When LaIr2SnSb [P4/nmm] is calculated with r²SCAN+SOC, the unit cell volume (Z = 2) is 216.9 Å³.

We ran RPBE on infinite-layer CaFeO2 [P4/mmm] and found that its unit cell volume is 49.73 Å³ and its number of formula units Z is 1.

We ran hybrid DFT (HSE06) on Sr8CoIrAu2 [I4/mmm] (remark: doubtful) and found that its unit cell volume is 890.7 Å³, its number of atoms in the cell is 24 and its volume per atom is 37.11 Å³.

When Ta3Sb [Pm-3n] is calculated with DFT (r2SCAN), the unit cell volume is 146.3 Å³, the number of atoms in the cell is 8 and the volume per atom is 18.29 Å³.

We ran r²SCAN+rVV10 on LaYO3 [C2/m] and found that its unit cell volume (20 atoms) is 298.3 Å³.

When HfOSe [P4/nmm] is calculated with DFT (PBEsol), the unit cell volume (6 atoms) is 85.73 Å³.

We ran DFT (PBEsol) on La3In4Ge2 [C2/m] and found that its unit cell volume is 479.0 Å³ and its number of formula units Z is 2.

We ran r²SCAN+U on Cu2HfO3 [P6_3/mcm] and found that its unit cell volume (Z = 4) is 319.0 Å³ and its volume per atom is 13.29 Å³.

When SrF2 [P-62m] is calculated with DFT (LDA), the unit cell volume is 122.4 Å³, the number of atoms in the cell is 9 and the volume per atom is 13.60 Å³.

When Tl2PtTiSe4 [I4/mcm] is calculated with r²SCAN+rVV10, the unit cell volume (Z = 4) is 823.0 Å³.

When C4H7I2NS2 [Cc] is calculated with DFT (PBEsol), the unit cell volume (64 atoms) is 987.7 Å³.

We ran rev-vdW-DF2 on Tl2SnF2BrCl3 [C2] and found that its unit cell volume (Z = 2) is 461.5 Å³.